Calculated properties

formula & symmetry & method & remark & magnetic moment per formula unit [μB] \\
\hline
tetragonal LiPdTl2 & P4/mmm, no. 123 & r²SCAN & - & 0.00 \\
orthorhombic CoNi5 & Cmmm, no. 65 & r²SCAN & - & 5.59 \\
tetragonal Ti3Ni4Al & P4/mmm, no. 123 & r²SCAN & - & 0.00 \\
tetragonal Sc2Zr2Zn & I4/mmm, no. 139 & r²SCAN & - & 0.00 \\
L12 Fe3Ni & Pm-3m, no. 221 & r²SCAN & - & 9.2 \\
tetragonal SrInBi2 & P4/nmm, no. 129 & r²SCAN+rVV10 & - & 0.00 \\
YB3O6 & P63/mmc & r²SCAN & - & 0.00 \\
triclinic La4OsSi5O18 & P1, no. 1 & r²SCAN & - & 0.00 \\
CaSn2S4 & Cmmm & r²SCAN+rVV10 & - & 0.00 \\
orthorhombic UIrPb2 & Immm, no. 71 & LDA (VWN) & another spin order may be lower & 1.64 \\
monoclinic Na2GeS3 & Cc, no. 9 & r²SCAN+rVV10 & - & 0.00 \\
tetragonal Ru2Ga2Al & I4/mmm, no. 139 & r²SCAN & - & 0.00 \\